Calculated properties

Crystal; Symmetry; Method; Remark; Result
ScCu3O6; Cmmm; PBEsol; -; unit cell volume (20 atoms) 202.6 Å³
monoclinic CdO2H2; -; r²SCAN+D3; -; "volume of the unit cell 196.4 Å³; number of formula units Z 4; volume per atom 9.820 Å³"
rhombohedral CrIn3Mg2S8; R-3m; r²SCAN; -; "cell volume V (hexagonal axes) 906.4 Å³; number of atoms in the cell 42"
tetragonal CoTa4Ti5; P4/mmm; r²SCAN; doubtful: it relaxed to a cell whose proportions differ from the given one's by over 8%; "volume of the conventional unit cell 167.8 Å³; number of atoms in the cell 10"
orthorhombic GaB3N2As2; Imm2; r²SCAN+D3(BJ); -; "volume of the unit cell 248.1 Å³; number of formula units Z 2"
trigonal CuPd3Li2; P-3m1; r²SCAN; -; "volume of the unit cell 81.72 Å³; number of atoms in the cell 6; volume per atom 13.62 Å³"
Ca5O4(OH)2; P-3m1; r²SCAN+rVV10; -; conventional cell volume (Z = 1) 163.2 Å³
rhombohedral Au2La8CsGe2As5Te2; R-3m; r²SCAN+rVV10; -; "unit-cell volume (hexagonal axes) 1801 Å³; number of formula units Z 3; volume per atom 30.02 Å³"
Sn2GeTeSe3; P1; PBEsol; -; "volume of the unit cell 183.6 Å³; number of formula units Z 1; volume per atom 26.23 Å³"
orthorhombic AlBNP; Pmm2; LDA; -; "volume of the conventional unit cell 43.35 Å³; number of atoms in the cell 4"
hexagonal CrCaC2; P6_3/mmc; PBE; -; "cell volume V (Z = 2) 95.28 Å³; volume per atom 11.91 Å³"
orthorhombic InAgS2; -; PET-OMat-S (machine-learned potential); -; cell volume (16 atoms) 404.2 Å³